Calculated properties

When Ba2Sr3CaO6 [C2/m] is calculated with DFT (PBEsol) (remark: doubtful: the cell and its end members may not have kept one structure), the ΔH_mix relative to SrCaO₂ (P4/mmm) and BaSrO₂ (P4/mmm) is 1.133 meV per atom.